[r2SCAN+rVV10] SnZrF6 (Cmme): unit cell volume (32 atoms) = 440.6 Å³
[PW91] MoW2O9 (Cmmm): unit cell volume (24 atoms) = 366.8 Å³
[LDA] Ag2BaSbSi (I4mm): cell volume = 227.7 Å³, number of atoms in the cell = 10, volume per atom = 22.77 Å³
[PBE] GeSi3O8 (C2): volume of the unit cell = 349.7 Å³, number of formula units Z = 2